With the Bethe-Salpeter equation (on r²SCAN's bands), we obtain for SbN2F7 (space group Cm) a BSE-calculated electron–hole binding energy of the lowest-lying spin-singlet exciton of 2.882 eV.

With the Bethe-Salpeter equation (on r²SCAN's bands), we obtain for K2TiSe2S (space group C2/c) a BSE-calculated electron–hole binding energy of the lowest-lying spin-singlet exciton of 0.597 eV, an E(first bright exciton) − E(S_1) of 0.000 meV, an energy difference ΔE between the first non-dark singlet state and the lowest singlet state of 0.000 meV and an energy of the lowest singlet exciton relative to the lowest triplet of 84.2 meV.

Calculations on K4H3(OH) (space group Cm) with the Bethe-Salpeter equation (on r²SCAN's bands) yield a BSE-calculated electron–hole binding energy of the lowest-lying spin-singlet exciton of 1.339 eV, an E(first bright exciton) − E(S_1) of 0.000 meV, a total oscillator strength per unit volume of the lowest-energy bright exciton of 3.20 per nm³, a lowest bright exciton oscillator strength for optimally polarised light of 9.6 per nm³ and an energy of the lowest singlet exciton relative to the lowest triplet of 474.3 meV.

Calculations on RbBH4 (space group P42/nmc) with the Bethe-Salpeter equation (on r²SCAN's bands) yield a BSE-calculated electron–hole binding energy of the lowest-lying spin-singlet exciton of 1.489 eV, an E(first bright exciton) − E(S_1) of 46 meV, a total oscillator strength per unit volume of the lowest-energy bright exciton of 2.39 per nm³ and an energy of the lowest singlet exciton relative to the lowest triplet of 477.9 meV.

With the Bethe-Salpeter equation (on r²SCAN's bands), we obtain for CsPHF5 (space group P1) (gap: G0W0) a BSE-calculated electron–hole binding energy of the lowest-lying spin-singlet exciton of 2.861 eV, an E(first bright exciton) − E(S_1) of 0.000 meV, an energy difference ΔE between the first non-dark singlet state and the lowest singlet state of 0.000 meV, a total oscillator strength per unit volume of the lowest-energy bright exciton of 2.20 per nm³, a lowest bright exciton oscillator strength for optimally polarised light of 6.6 per nm³ and an energy of the lowest singlet exciton relative to the lowest triplet of 1003.1 meV.

With the Bethe-Salpeter equation (on r²SCAN's bands), we obtain for elpasolite-type Cs2AgInF6 a BSE-calculated electron–hole binding energy of the lowest-lying spin-singlet exciton of 1.452 eV, an energy spacing from the lowest singlet (S_1) to the first bright excitonic state of 1361 meV and an energy of the lowest singlet exciton relative to the lowest triplet of 397.3 meV.

With the Bethe-Salpeter equation (on r²SCAN's bands), we obtain for brucite Mg(OH)2 a BSE-calculated electron–hole binding energy of the lowest-lying spin-singlet exciton of 0.913 eV, an E(first bright exciton) − E(S_1) of 0.000 meV, a total oscillator strength per unit volume of the lowest-energy bright exciton of 5.28 per nm³ and an energy of the lowest singlet exciton relative to the lowest triplet of 202.3 meV.

With the Bethe-Salpeter equation (on r²SCAN's bands), we obtain for AgAuO2 (space group P21/c) a BSE-calculated electron–hole binding energy of the lowest-lying spin-singlet exciton of 0.169 eV, an E(first bright exciton) − E(S_1) of 41 meV, an energy difference ΔE between the first non-dark singlet state and the lowest singlet state of 41 meV, a total oscillator strength per unit volume of the lowest-energy bright exciton of 0.32 per nm³, a lowest bright exciton oscillator strength for optimally polarised light of 1.0 per nm³ and an energy of the lowest singlet exciton relative to the lowest triplet of 96.1 meV.